At the r²SCAN+rVV10 level, rock-salt MgS in Fm-3m shows a magnetization M of 0.0 μB per atom.

At the DFT-r2SCAN level, Zr3Co4Sn in I4/mmm shows a magnetization M of 0.5 μB per atom.

According to DFT-PBE, CsAlS2 in C2/c has a magnetization M of 0.0 μB per atom.

According to DFT-PBE, Li2BaTiSe4 in Fddd has a magnetization M of 0.0 μB per atom.

At the r²SCAN+rVV10 level, ordered CuI0.5Br0.5 in P-4m2 shows a magnetization M of 0.0 μB per atom.

At the DFT-PBEsol level, Y3Ni13B2 in P6/mmm (at 3 GPa) shows a magnetization M of 0.0 μB per atom. When Y3Ni13B2 (phase not stated) at ambient pressure is measured, the saturation moment per atom is 0.0139 μB (5 K, in 5 T, weak ferromagnetism).

According to DFT-r2SCAN, Ba9V2O8(PO4)4 in P-3m1 has a magnetization M of 0.0 μB per atom.

At the DFT-r2SCAN level, LiAg2VO4 in I-42m shows a magnetization M of 0.0 μB per atom.

According to r²SCAN+rVV10, cubic spinel AgIn5S8 in F-43m has a magnetization M of 0.0 μB per atom.

According to DFT-r2SCAN, K2Cr3As3 in Pm has a magnetization M of 0.0 μB per atom.

According to r²SCAN+rVV10, LaThSb2 in R-3m has a magnetization M of 0.0 μB per atom.

According to r²SCAN+rVV10, CuP4Se3Cl in P21/c has a magnetization M of 0.0 μB per atom.

According to r²SCAN+rVV10, AuSn2P in R-3m has a magnetization M of 0.0 μB per atom.

At the r²SCAN+D4 level, GeH4 in Immm shows a magnetization M of 0.0 μB per atom.

At the DFT-r2SCAN level, EuPdH3 in Pm-3m shows a magnetization M of 1.4 μB per atom.

According to r²SCAN+rVV10, NaLiMg2Cl6 in C2/m has a magnetization M of 0.0 μB per atom.

According to optB86b-vdW, Tm2SiI2 in R-3m (remark: 4f moments left out) has a magnetization M of 0.0 μB per atom.

At the DFT-r2SCAN level, Cs2Cu2TiSe4 in P42/mcm shows a magnetization M of 0.0 μB per atom.

According to DFT-r2SCAN, Li2B2Se5 in Cmme has a magnetization M of 0.0 μB per atom.

At the DFT-PBE level, Sr2GaPb in Amm2 shows a magnetization M of 0.0 μB per atom.

According to DFT-r2SCAN, LuGaO3 in P63/mmc has a magnetization M of 0.0 μB per atom.

According to r²SCAN+rVV10, CoRuP in P-62m has a magnetization M of 0.5 μB per atom.

According to DFT-HSE06, MgAl2O(BO3)2 in R-3 has a magnetization M of 0.0 μB per atom.

According to DFT-r2SCAN, LaGdCl6 in P-1 has a magnetization M of 0.9 μB per atom.